DFT results

Calculations on TiSb2 (space group I4/mcm) with r²SCAN yield a total spin moment of 0.00 μB per formula unit.

Calculations on hexagonal DyMnGa intermetallic (space group P-62m, no. 189) with r²SCAN (remark: 4f moments left out; the magnetic order is undecided) yield a total spin moment of 1.55 μB per formula unit.

With r²SCAN, we obtain for tetragonal Ca₂NiAg intermetallic (space group P4/mmm, no. 123) (remark: the magnetic order is undecided) a total spin moment of 0.00 μB per formula unit.

Calculations on Heusler TiCo₂Sn with DFT-LDA yield a total spin moment of 1.73 μB per formula unit.